DFT results

We ran PBEsol+DMFT at 600 K with a fixed double counting on GdFe4B [P6/mmm] and found that its percentage of magnetic-ion-derived states at the poorer edge of the DMFT gap E$_{g}$, reported as 0 if E$_{g}$ is zero or set by a wide band is 0.00 % and its mean persistent Fe moment (DMFT) is 1.33 Bohr magnetons.
We ran r2SCAN+DMFT at 600 K with a fixed double counting on rhombohedral Ti$_{5}$Sc$_{3}$N$_{8}$ [No. 166] and found that its percentage of magnetic-ion-derived states at the poorer edge of the DMFT gap E$_{g}$, reported as 0 if E$_{g}$ is zero or set by a wide band is 0.00 %.
We ran r2SCAN+DMFT at 600 K with a fixed double counting on W3CrPt8 [Pmmm] and found that its percentage of magnetic-ion-derived states at the poorer edge of the DMFT gap E$_{g}$, reported as 0 if E$_{g}$ is zero or set by a wide band is 0.00 %.
When TiPd4Cu3 [Im-3m] (double counting: fixed, bands: r2scan, kelvin: 600) is calculated with r2SCAN+DMFT at 600 K with a fixed double counting, the percentage of magnetic-ion-derived states at the poorer edge of the DMFT gap E$_{g}$, reported as 0 if E$_{g}$ is zero or set by a wide band is 0.00 %.
We ran r2SCAN+DMFT at 600 K with a fixed double counting on cubic AlNiFeTi [No. 216] (double counting: fixed, bands: r2scan, kelvin: 600) and found that its percentage of magnetic-ion-derived states at the poorer edge of the DMFT gap E$_{g}$, reported as 0 if E$_{g}$ is zero or set by a wide band is 0.00 %.
When tetragonal Mn$_{2}$Nb [No. 139] (double counting: fixed, bands: r2scan, kelvin: 600) is calculated with r2SCAN+DMFT at 600 K with a fixed double counting, the percentage of magnetic-ion-derived states at the poorer edge of the DMFT gap E$_{g}$, reported as 0 if E$_{g}$ is zero or set by a wide band is 0.00 %.
We ran r2SCAN+DMFT at 600 K with a fixed double counting on cubic FeTi$_{20}$Hf$_{6}$C$_{27}$ [No. 225] (double counting: fixed, bands: r2scan, kelvin: 600) and found that its percentage of magnetic-ion-derived states at the poorer edge of the DMFT gap E$_{g}$, reported as 0 if E$_{g}$ is zero or set by a wide band is 0.00 %.
We ran PBEsol+DMFT at 600 K with a fixed double counting on Cr2Ga [P-3m1] (double counting: fixed, kelvin: 600) and found that its percentage of magnetic-ion-derived states at the poorer edge of the DMFT gap E$_{g}$, reported as 0 if E$_{g}$ is zero or set by a wide band is 0.00 %.
We ran PBEsol+DMFT at 600 K with a fixed double counting on monoclinic VNb$_{2}$Se$_{8}$S [No. 11] (double counting: fixed, bands: pbesol, kelvin: 600) and found that its percentage of magnetic-ion-derived states at the poorer edge of the DMFT gap E$_{g}$, reported as 0 if E$_{g}$ is zero or set by a wide band is 0.00 %.
We ran PBEsol+DMFT at 600 K with U = 9 eV on monoclinic VZrO$_{4}$ [No. 13] (u: 9.0, double counting: following, bands: pbesol, kelvin: 600) and found that its percentage of magnetic-ion-derived states at the poorer edge of the DMFT gap E$_{g}$, reported as 0 if E$_{g}$ is zero or set by a wide band is 81 %.
We ran PBEsol+DMFT at 600 K with a fixed double counting on VMn [Pm-3m] and found that its percentage of magnetic-ion-derived states at the poorer edge of the DMFT gap E$_{g}$, reported as 0 if E$_{g}$ is zero or set by a wide band is 0.00 % and its mean persistent Mn moment (DMFT) is 0.19 Bohr magnetons.
We ran PBEsol+DMFT at 600 K with a fixed double counting on hexagonal Ni$_{2}$Si and found that its percentage of magnetic-ion-derived states at the poorer edge of the DMFT gap E$_{g}$, reported as 0 if E$_{g}$ is zero or set by a wide band is 0.00 %.
We ran r2SCAN+DMFT at 600 K with a fixed double counting on rhombohedral Ni$_{2}$CoAc [No. 166] (double counting: fixed, bands: r2scan, kelvin: 600) and found that its percentage of magnetic-ion-derived states at the poorer edge of the DMFT gap E$_{g}$, reported as 0 if E$_{g}$ is zero or set by a wide band is 0.00 %.
We ran r2SCAN+DMFT at 600 K with a fixed double counting on orthorhombic Zn$_{5}$Ni$_{6}$Y$_{3}$ [No. 71] and found that its percentage of magnetic-ion-derived states at the poorer edge of the DMFT gap E$_{g}$, reported as 0 if E$_{g}$ is zero or set by a wide band is 0.00 %.
We ran r2SCAN+DMFT at 600 K on monoclinic Mn$_{2}$LiF$_{7}$ [No. 15] and found that its percentage of magnetic-ion-derived states at the poorer edge of the DMFT gap E$_{g}$, reported as 0 if E$_{g}$ is zero or set by a wide band is 82 %.
We ran r2SCAN+DMFT at 600 K with a fixed double counting on tetragonal IrFeCaSi$_{2}$ [No. 119] (double counting: fixed, bands: r2scan, kelvin: 600) and found that its percentage of magnetic-ion-derived states at the poorer edge of the DMFT gap E$_{g}$, reported as 0 if E$_{g}$ is zero or set by a wide band is 0.00 %.